Computed values

[r2SCAN meta-GGA] In3Li5O4 [P2]: conventional cell volume = 187.4 Å³, number of formula units Z = 1
[PET-OMat-S (machine-learned potential)] ZnGeN2 [P3m1]: conventional cell volume = 47.83 Å³, number of atoms in the cell = 4
[mBEEF] LuCo4Ga [F-43m]: conventional cell volume = 318.8 Å³, number of formula units Z = 4, volume per atom = 13.28 Å³
[DFT (PBEsol)] Pt2Cu13 [P-1]: conventional cell volume = 178.5 Å³, number of formula units Z = 1